Calculated properties

r2SCAN gives DyNiSn (space group P-62m) an interband part of Im ε(ω) at a photon energy of 0.5 eV of 13, an interband part of Im ε(ω) at a photon energy of 0.75 eV of 9.2, an interband part of Im ε(ω) at a photon energy of 1 eV of 23, an interband part of Im ε(ω) at a photon energy of 1.25 eV of 41, an interband part of Im ε(ω) at a photon energy of 1.5 eV of 34 and an interband part of Im ε(ω) at a photon energy of 2 eV of 22. r2SCAN predicts that Ca2Rh4GaGe3 (space group P-4m2) has an interband part of Im ε(ω) at a photon energy of 3 eV of 8.6 and an interband part of Im ε(ω) at a photon energy of 5 eV of 5.4.